Computed values

- AlCu₄Sr₂Si [P3̄m1]: r2SCAN volume of the conventional unit cell 162.4 Å³, number of atoms in the cell 8, volume per atom 20.30 Å³